Formula  Symmetry  Case  Theory  Remark  Result  experiment
C4 Ga4 Si1  #186  -0.75% equibiaxial strain in (0001)  r2SCAN  -  directionally averaged hole effective mass (harmonic mean) 0.479 m₀; avg. in-plane stress (+ = tension) -3.544 GPa  -
Ge1 N4 Si1 Sr2  #82  -  TASK  -  directionally averaged hole effective mass (harmonic mean) 1.320 m₀  -
Cs2LiIrBr6  P-3m1  -  TASK  doubtful  directionally averaged hole effective mass (harmonic mean) 2.931 m₀  -
Cd3 Hg2 S1 Te4  #44  -  r2SCAN  doubtful: the gap is so narrow that the bands may be inverted  directionally averaged hole effective mass (harmonic mean) 0.089 m₀  -
Ag1 Ba1 S2 Sc1 Se1  #63  -  TASK  -  directionally averaged hole effective mass (harmonic mean) 0.664 m₀  -
Bi1 In1 Se2  #160  under uniaxial strain of +1% in the [1-100] direction  rSCAN  -  directionally averaged hole effective mass (harmonic mean) 0.242 m₀  -
BaCa2ScO4F  I4/mcm  -  r2SCAN  doubtful  directionally averaged hole effective mass (harmonic mean) 1.940 m₀  -
Al3 As3 Ga1 P1  #8  -  PBEsol  -  directionally averaged hole effective mass (harmonic mean) 0.233 m₀  -
C2 Cl1 F1 La2 P4  #6  -  N12  doubtful: the gap is so narrow that the bands may be inverted  directionally averaged hole effective mass (harmonic mean) 0.456 m₀  -
4H-silicon carbide  #186  -  PBEsol  -  directionally averaged hole effective mass (harmonic mean) 0.623 m₀  hole mass 1 m_e (4H, 300 K)
Hg1 Li4 N2  #166  -  TM  -  directionally averaged hole effective mass (harmonic mean) 1.136 m₀  -
Cs1 O8 Sc1 Se2  #164  in the ScTlSe2O8 lattice  HSE06  doubtful  directionally averaged hole effective mass (harmonic mean) 2.820 m₀  -
Ba1 Fe1 O6 Sr1 Ta1  #216  -  r2SCAN  not the ground state; doubtful  directionally averaged hole effective mass (harmonic mean) 0.679 m₀  -
Br1 Mg1 Sb1 Te2  #12  -  LDA  -  directionally averaged hole effective mass (harmonic mean) 0.410 m₀  -
Ge3Cl4Br2  P-3m1  on the lattice of Sn3Cl4Br2  GLLB-SC  -  directionally averaged hole effective mass (harmonic mean) 1.922 m₀  -
Mo1 Nb2 O8  #35  -  r2SCAN  -  directionally averaged hole effective mass (harmonic mean) 2.255 m₀; median energy of optical excitations 5.594 eV  -
Bi4 Mg5 Sr1  #164  -  mTASK  -  directionally averaged hole effective mass (harmonic mean) 0.214 m₀  -
In1 N4 Sc1 Y2  #139  -  PBEsol  -  directionally averaged hole effective mass (harmonic mean) 0.282 m₀; G_Hill 118.9 GPa; isotropic Young's modulus in the Voigt–Reuss–Hill (VRH) scheme 291.0 GPa; C11 325.6 GPa; C12 100.5 GPa  -
C2H12Ga2N2  #14  -  rVV10  doubtful  directionally averaged hole effective mass (harmonic mean) 2.260 m₀  -
MgCl2 (magnesium chloride)  -  2D form, under an in-plane biaxial strain of +1%  WC  -  directionally averaged hole effective mass (harmonic mean) 1.003 m₀; total energy per atom referenced to zero strain 1.143 meV/atom; avg. in-plane σ_2D (tension > 0) 0.457 N/m  -
Cs1 Li2 Rb1 S2  #99  -  r²SCAN+D3(BJ)  -  directionally averaged hole effective mass (harmonic mean) 1.160 m₀  -
Ag1 I2 K2 O1 Rb1  #107  -  PBEsol  doubtful  directionally averaged hole effective mass (harmonic mean) 2.752 m₀  -
Al1 As4 Ga4 In1 P2  #21  -  PBEsol  -  directionally averaged hole effective mass (harmonic mean) 0.148 m₀; G_Hill 41.13 GPa; isotropic Young's modulus in the Voigt–Reuss–Hill (VRH) scheme 103.6 GPa; maximum zone-centre phonon frequency ω_max of the modelled cell 375.4 1/cm; energy of mixing ΔE_mix (reference states: InGa2PAs2 and AlGa2PAs2, both in space group I-4m2) 0.012 meV/atom; VRH Poisson's ratio 0.259  -
Ag3 As1 O3  #161  (0001) plane strained biaxially by +1.5%, remaining dimensions unchanged  LDA  -  directionally averaged hole effective mass (harmonic mean) 1.240 m₀; total energy per atom referenced to zero strain 4.059 meV/atom; avg. in-plane stress (+ = tension) 3.026 GPa  -
Ag2 Si1 Sr1 Te4  #23  -  TASK  -  directionally averaged hole effective mass (harmonic mean) 0.276 m₀  -
Al7As4Sb3  R3  -  mTASK  -  directionally averaged hole effective mass (harmonic mean) 0.291 m₀  -
As1 Ca2 Cd1 Sb1  #36  -  PBEsol  -  directionally averaged hole effective mass (harmonic mean) 0.269 m₀  -
CaZnO2  Pmmn  +2.4% biaxial strain in the (001) plane, other dimensions held  vdW-DF2  doubtful  directionally averaged hole effective mass (harmonic mean) 0.896 m₀  -
Al1 Ir1 Os1 Zr1  #216  -  PBEsol  -  directionally averaged hole effective mass (harmonic mean) 0.128 m₀; G_Hill 119.5 GPa; isotropic Young's modulus in the Voigt–Reuss–Hill (VRH) scheme 306.5 GPa; C11 389.8 GPa; C12 158.6 GPa  -
ordered Mg0.8Hg0.2S  #160  -  mTASK  -  directionally averaged hole effective mass (harmonic mean) 0.580 m₀  -
O1 S1 Sc1  #64  -  r2SCAN  -  directionally averaged hole effective mass (harmonic mean) 0.472 m₀  -
Cs1 Hg1 Se3 Y1  #63  under uniaxial strain of +0.75% in the [010] direction  PBEsol  -  directionally averaged hole effective mass (harmonic mean) 0.395 m₀; total energy per atom referenced to zero strain 0.129 meV/atom; uniaxial stress (+ tensile, − compressive) 0.212 GPa  -